{"formula": "Cs2Cd2Po2S", "sg": "C2/m", "xc": "r2SCAN shifted to the HSE06 gap + SOC", "refractive index at long wavelengths": 2.56, "electronic permittivity": 6.55, "refractive index at 589 nm": 2.94, "birefringence at long wavelengths": 0.235, "birefringence at 589 nm": 0.476, "onset of direct absorption at 1 per μm [eV]": 1.42}
{"formula": "Ti₃SbO₂", "sg": "P3̄m1", "xc": "HISS", "density of states within about 0.2 eV of the Fermi level [states/eV per atom]": 0.493}
{"formula": "Ge₄Te₃Se(010) surface", "sg": "P2/c", "case": "Te-terminated, with Se beneath", "xc": "r2SCAN+rVV10", "surface energy [J/m²]": 0.34}
{"formula": "CrCuSrS₃", "sg": "P2₁/m", "xc": "DFT (r2SCAN)", "distance to the next valence band of its spin [eV]": 0.00}